Simulation summary

* CeNdGeCl2 [P3m1, trigonal]: r²SCAN+rVV10 electron DOS effective mass 0.99 m0, conduction band effective density of states Nc at 300 K 2.5e+19 per cm³, energy offset of the next same-spin conduction band 0.00 eV, valence-band density-of-states effective mass 21 m0, valence band effective density of states Nv at 300 K 2.5e+21 per cm³, splitting between the top valence band and the next same-spin band 0.00 eV
* La8AsP3S4 [R-3m, rhombohedral]: r²SCAN+rVV10 electron occupation of the 5d subshell per lanthanum atom 2.0, electron occupation of the 4f subshell per lanthanum atom 0.2, centroid of the occupied La 4f PDOS (EF = 0) -2.43 eV, electron occupation of the 4s subshell per arsenic atom 1.4, centroid of the occupied As 4s PDOS (EF = 0) -10.48 eV, electron occupation of the 4p subshell per arsenic atom 3.7
* FeSi-type RuSi, point defect In_Si, growth conditions most conducive to defect formation: r²SCAN with HSE06 band edges energy of formation for net charge 0 with the electron chemical potential at the VBM 1.75 eV, energy of formation for net charge -1 with the electron chemical potential at the VBM 1.76 eV
* Sr4Cr3O9 [P1, triclinic]: r²SCAN+U electron DOS effective mass 16 m0, conduction band effective density of states Nc at 300 K 1.5e+21 per cm³, energy offset of the next same-spin conduction band 0.05 eV, mh* 23 m0, valence-band density-of-states effective mass 7.5 m0, valence band effective density of states Nv at 300 K 5.2e+20 per cm³
* Pb2Mg3S4Se [R3m, rhombohedral]: WC calculated direct gap Eg,dir 1.143 eV
* NiGeIrO6 [P-31c]: r²SCAN+U shear elastic modulus 84.8 GPa, E 216 GPa, transverse contraction ratio 0.28, density 7.52 g cm⁻³, B 150 GPa, universal anisotropy factor AU 0.47
* BaSrAg2Te2F2 [P4mm, tetragonal], point defect Sr_Ba, growth conditions most conducive to defect formation: r²SCAN with HSE06 band edges (remark: Its formation energy is below zero at every Fermi level, so either the crystal takes up this defect in bulk, or a competing phase that would limit it isn't listed) energy of formation for net charge 0 with the electron chemical potential at the VBM -0.17 eV, energy of formation for net charge -1 with the electron chemical potential at the VBM 2.54 eV, energy of formation for net charge -2 with the electron chemical potential at the VBM 4.86 eV
* PbMn7O12 [Im-3, cubic]: r²SCAN+U V/N 10 A^3/atom
* BaSr2As6 [Cmmm, orthorhombic]: r²SCAN+rVV10 density of states at the Fermi energy 0.30 per eV per atom
* Ca2Hf3O8(110) slab [C2/m, monoclinic], 10.9 Å thick: DFT (PBEsol) surface ionization energy 6.0 eV
* TlBr2F [C2/m, monoclinic]: r²SCAN+rVV10 principal EFG component Vzz at the Tl site 5.38 ×10²¹ V/m², asymmetry parameter of the electric field gradient at Tl 0.07, principal EFG component Vzz at the Br site -34.2 ×10²¹ V/m², asymmetry parameter of the electric field gradient at Br 0.34, absolute value of eQV_zz/h at the bromine nucleus 255 MHz, position of the highest-frequency peak in the bromine NQR spectrum 130 MHz
* PuCl6 [R-3]: HSE06 hybrid DFT calculated bandgap energy 1.7 eV
* PdPtNiTe6 [P312, trigonal]: HSE06 hybrid DFT (remark: doubtful: it includes the strain energy of another functional's geometry) formation enthalpy -0.4 eV per atom
* Sr2PdO3 [Immm, orthorhombic]: HSE06 hybrid DFT calculated smallest valence-to-conduction band separation at the same k-point 2.31 eV, calculated Eg (with SOC) 2.04 eV
* YHf2Co9 [R-3m]: r²SCAN + SOC anisotropy constant K 1.40 MJ/m³, E_MCA 0.16 meV per magnetic atom, magnetocrystalline anisotropy field μ₀H_A 4.2 T, magnetic hardness parameter √(K/(μ₀M_s²)) 1.60, BH_max limit 137 kJ/m³, magnetization due to electron spin 0.83 T
* C2H5ClN4 [P21/c]: r²SCAN+rVV10 shifted to the HSE06 gap index of refraction at 41° to the a-axis for a wavelength of 589 nm 1.58, refractive index at 589 nm for light polarized along b 1.64, refractive index at 45° from [001] at a wavelength of 589 nm 1.78